| Formula | Functional | Remark | Result |
|---|---|---|---|
| amorphous Te-Se-Ge (7 at.% Se and 5 at.% Ge, balance Te) | r2SCAN+rVV10 | a learned potential made the glass | harmonic heat capacity (100 K) 0.173 J/(g K); harmonic heat capacity (150 K) 0.189 J/(g K); harmonic heat capacity (200 K) 0.195 J/(g K); harmonic heat capacity (250 K) 0.199 J/(g K); harmonic heat capacity (300 K) 0.201 J/(g K); harmonic heat capacity (400 K) 0.203 J/(g K) |
| amorphous Mg40B21Ti21Zr18 | r²SCAN | a learned potential made the glass; the alloy has partly unmixed | harmonic heat capacity (500 K) 0.608 J/(g K); harmonic heat capacity (600 K) 0.619 J/(g K) |
| amorphous Te-Se-Ge (32 at.% Se and 22 at.% Ge, balance Te) | r2SCAN+rVV10 | a learned potential made the glass | harmonic heat capacity (100 K) 0.187 J/(g K); harmonic heat capacity (150 K) 0.215 J/(g K); harmonic heat capacity (200 K) 0.229 J/(g K); harmonic heat capacity (250 K) 0.236 J/(g K); harmonic heat capacity (300 K) 0.240 J/(g K); harmonic heat capacity (400 K) 0.244 J/(g K) |
| amorphous silicon barium oxide (Si<sub>0.9</sub>Ba<sub>0.1</sub>O<sub>1.9</sub>) | r2SCAN+rVV10 | a learned potential made the glass | harmonic heat capacity (500 K) 0.823 J/(g K); harmonic heat capacity (600 K) 0.875 J/(g K) |
| amorphous Te<sub>20.9</sub>O<sub>66.9</sub>W<sub>5.7</sub>Na<sub>4.2</sub>Nb<sub>2.4</sub> | r2SCAN+rVV10 | a learned potential made the glass | harmonic heat capacity (500 K) 0.438 J/(g K); harmonic heat capacity (600 K) 0.452 J/(g K) |
| Fe-B-Ta glass (16 at.% B and 8 at.% Ta, balance Fe) | r²SCAN | a learned potential made the glass | harmonic heat capacity (100 K) 0.202 J/(g K); harmonic heat capacity (150 K) 0.280 J/(g K); harmonic heat capacity (200 K) 0.326 J/(g K); harmonic heat capacity (250 K) 0.354 J/(g K); harmonic heat capacity (300 K) 0.372 J/(g K); harmonic heat capacity (400 K) 0.393 J/(g K) |
| amorphous SiBaBON (22.5 at.% Si, 13.2 at.% Ba, 6.8 at.% B, 35.6 at.% O and 21.9 at.% N) | r2SCAN+rVV10 | a learned potential made the glass | harmonic heat capacity (500 K) 0.592 J/(g K); harmonic heat capacity (600 K) 0.626 J/(g K) |
| amorphous niobium gallium silicon oxide (Nb<sub>0.78</sub>Ga<sub>0.15</sub>Si<sub>0.07</sub>O<sub>2.315</sub>) | r2SCAN+rVV10 | a learned potential made the glass | harmonic heat capacity (100 K) 0.206 J/(g K); harmonic heat capacity (150 K) 0.309 J/(g K); harmonic heat capacity (200 K) 0.388 J/(g K); harmonic heat capacity (250 K) 0.448 J/(g K); harmonic heat capacity (300 K) 0.494 J/(g K); harmonic heat capacity (400 K) 0.555 J/(g K) |
| Ni-P glass (12 at.% P, balance Ni) | r²SCAN | a learned potential made the glass; some cells are partly ordered | harmonic heat capacity (500 K) 0.435 J/(g K); harmonic heat capacity (600 K) 0.440 J/(g K) |
| amorphous zirconium titanium hafnium magnesium oxide (Ti/(Zr+Ti+Hf+Mg) = 0.31, Hf/(Zr+Ti+Hf+Mg) = 0.11, Mg/(Zr+Ti+Hf+Mg) = 0.11) | r2SCAN+rVV10 | a learned potential made the glass | harmonic heat capacity (100 K) 0.180 J/(g K); harmonic heat capacity (150 K) 0.290 J/(g K); harmonic heat capacity (200 K) 0.377 J/(g K); harmonic heat capacity (250 K) 0.441 J/(g K); harmonic heat capacity (300 K) 0.488 J/(g K); harmonic heat capacity (400 K) 0.548 J/(g K) |
| amorphous AlSiON (26.8 at.% Al, 15.8 at.% Si, 28.7 at.% O and 28.7 at.% N) | r2SCAN+rVV10 | a learned potential made the glass | harmonic heat capacity (100 K) 0.197 J/(g K); harmonic heat capacity (150 K) 0.362 J/(g K); harmonic heat capacity (200 K) 0.513 J/(g K); harmonic heat capacity (250 K) 0.640 J/(g K); harmonic heat capacity (300 K) 0.744 J/(g K); harmonic heat capacity (400 K) 0.894 J/(g K) |
| amorphous Ge48Te52 | r2SCAN+rVV10 | a learned potential made the glass | harmonic heat capacity (100 K) 0.194 J/(g K); harmonic heat capacity (150 K) 0.219 J/(g K); harmonic heat capacity (200 K) 0.230 J/(g K); harmonic heat capacity (250 K) 0.236 J/(g K); harmonic heat capacity (300 K) 0.239 J/(g K); harmonic heat capacity (400 K) 0.242 J/(g K) |
| amorphous SiZrON (36.5 at.% Si, 5 at.% Zr, 10 at.% O and 48.6 at.% N) | r2SCAN+rVV10 | a learned potential made the glass | harmonic heat capacity (100 K) 0.166 J/(g K); harmonic heat capacity (150 K) 0.299 J/(g K); harmonic heat capacity (200 K) 0.421 J/(g K); harmonic heat capacity (250 K) 0.528 J/(g K); harmonic heat capacity (300 K) 0.619 J/(g K); harmonic heat capacity (400 K) 0.753 J/(g K) |
| amorphous aluminum magnesium germanium silicon oxide (Mg/(Al+Mg+Ge+Si) = 0.17, Ge/(Al+Mg+Ge+Si) = 0.14, Si/(Al+Mg+Ge+Si) = 0.08) | r2SCAN+rVV10 | a learned potential made the glass | harmonic heat capacity (100 K) 0.230 J/(g K); harmonic heat capacity (150 K) 0.389 J/(g K); harmonic heat capacity (200 K) 0.525 J/(g K); harmonic heat capacity (250 K) 0.636 J/(g K); harmonic heat capacity (300 K) 0.723 J/(g K); harmonic heat capacity (400 K) 0.844 J/(g K) |
| amorphous zinc aluminum silicon tin oxide (Al/(Zn+Al+Si+Sn) = 0.14, Si/(Zn+Al+Si+Sn) = 0.13, Sn/(Zn+Al+Si+Sn) = 0.08) | r2SCAN+rVV10 | a learned potential made the glass | harmonic heat capacity (500 K) 0.625 J/(g K); harmonic heat capacity (600 K) 0.648 J/(g K) |
| Mn-Co-Hf glass (31 at.% Co and 13 at.% Hf, balance Mn) | r²SCAN | a learned potential made the glass; some cells are partly ordered | harmonic heat capacity (100 K) 0.213 J/(g K); harmonic heat capacity (150 K) 0.272 J/(g K); harmonic heat capacity (200 K) 0.301 J/(g K); harmonic heat capacity (250 K) 0.316 J/(g K); harmonic heat capacity (300 K) 0.324 J/(g K); harmonic heat capacity (400 K) 0.334 J/(g K) |